Q: What does r2SCAN0 give for Li2SiO3 (Cc)?
A: The net moment per formula unit is 0.00 μB.

Q: What does r2SCAN give for Pt3Cd2 (I4/mmm)?
A: The net moment per formula unit is 0.00 μB.

Q: What does HSE06+D3 give for (S12)(CO2) (C2/m)?
A: The net moment per formula unit is 0.00 μB.

Q: What does r2SCAN give for ScCo2IrB (P4/mmm)?
A: The net moment per formula unit is 0.00 μB.

Task: estimate the LDA result for ScCoNiGe2 (I-4m2).
Answer: net moment per formula unit 0.00 μB

Q: What does r2SCAN give for FeCo7 (R-3m)?
A: The net moment per formula unit is 16.25 μB.

Task: estimate the r2SCAN result for Dy4NiIn (F-43m) (remark: 4f moments left out).
Answer: net moment per formula unit 0.00 μB

Q: What does r2SCAN give for HfTi2As (Cmcm)?
A: The net moment per formula unit is 0.00 μB.

Task: estimate the PBE result for KEuSiS4 (P21).
Answer: net moment per formula unit 6.00 μB

Q: What does r2SCAN give for Li2GeTe3 (Cmc21)?
A: The net moment per formula unit is 0.00 μB.

Task: estimate the PBE0 result for Mg2Ti3O8 (P4332).
Answer: net moment per formula unit 0.00 μB

Task: estimate the r2SCAN+U result for Y3VO6 (R-3) (remark: the magnetic order is undecided).
Answer: net moment per formula unit 2.0 μB